First-principles data

We ran SevenNet-l3i5 (machine-learned potential) on orthorhombic MgRuGa in #47 and found that its unit cell volume is 58.81 Å³ and its number of formula units Z is 1.

When cubic TiZn$_{2}$ in #227 is calculated with DFT (r2SCAN), the unit cell volume is 354.3 Å³ and the number of atoms in the cell is 24.

When Hf2NbTe8W in Pmm2 is calculated with r2SCAN+rVV10, the cell volume V is 343.3 Å³ and the number of formula units Z is 1.

We ran DFT (LDA) on tetragonal K$_{4}$Mg$_{4}$As$_{2}$BiSb in #107 and found that its conventional cell volume (24 atoms) is 674.8 Å³.